DFT results

- (110)-oriented F5Sb surface in C2/c, #15, outermost layer F, subsurface F, F, F and F: r²SCAN+rVV10 surface energy 0.1 J/m^2
- Ag2GeHgS2Te2 in Aem2, #39: DFT (r2SCAN) (remark: doubtful) harmonic average of the effective mass of holes over crystal directions 0.836 m_0